Calculated properties

Compound  Space group  Theory  Formation energy [eV/atom]
orthorhombic BaLi₂SbH  Cmcm, no. 63  r²SCAN  -0.85